HSE06 hybrid DFT predicts that HgCl2 (mercury dichloride) (space group Pnnm) has a calculated energy gap of 3.95 eV. As measured, HgCl2 (Pnma) has a band gap of 4.4 eV.
r2SCAN+rVV10 gives Fe3Zn3As4 (space group Pmmn) a calculated energy gap of 0.17 eV.
r2SCAN+D4 predicts that BaAlGaB2O7 (space group R3) has a calculated energy gap of 4.99 eV.
r2SCAN meta-GGA gives Y3PdZn (space group Fmmm) a calculated energy gap of 0.00 eV.
HSE06 hybrid DFT gives Ti3Pt2NiGa3 (space group P-62m) a calculated energy gap of 0.00 eV.
r2SCAN meta-GGA predicts that La3YIr8 (space group R3m) has a calculated energy gap of 0.00 eV.
HSE06 hybrid DFT gives VRe (space group P21/m) (+1.5% shear strain between [010] and [100]) a calculated energy gap of 0.00 eV.
HSE06 hybrid DFT gives ordered Rb0.25Na0.25Li1.5Si2O5 (space group P2/m) a calculated energy gap of 6.02 eV.
HSE06 hybrid DFT gives ordered ZnGeAs1.5P0.5 (space group C2) a calculated energy gap of 1.36 eV.
HSE06 hybrid DFT predicts that Sr3AsN (space group Pm-3m) has a calculated energy gap of 1.22 eV.
r2SCAN meta-GGA predicts that Bi3In5O12 (space group Ia-3d) has a calculated energy gap of 2.87 eV.
HSE06 hybrid DFT predicts that ZrTi2Ni3PdAs4 (space group Pm) has a calculated energy gap of 0.00 eV.